RbLiS [P6<sub>3</sub>/mmc] / PBEsol / unit-cell volume 147.3 Å³ / number of atoms in the cell 6
Ag<sub>4</sub>TiTe<sub>4</sub> [I-42m] / HSE06 / cell volume 538.0 Å³ / number of formula units Z 2 / volume per atom 29.89 Å³
IrPt<sub>3</sub>Si<sub>2</sub> [P-4m2] / PBEsol / volume of the conventional unit cell (Z = 1) 90.00 Å³ / volume per atom 15.00 Å³
NbRu [Pmmn] / r2SCAN+rVV10 / cell volume (Z = 2) 64.50 Å³